- rock-salt LaS (Fm-3m): GGA-PBEsol unit-cell volume 195.5 Å³, number of formula units Z 4
- OSb2Sr4 (I4mm): r²SCAN unit cell volume 431.7 Å³, number of atoms in the cell 14
- CuO2Sr (Cmcm): HISS cell volume (Z = 4) 219.5 Å³
- Sc4SiGeO10 (I-4m2): PET-OMat-S+D3(BJ) (machine-learned potential) cell volume 413.2 Å³, number of atoms in the cell 32, volume per atom 12.91 Å³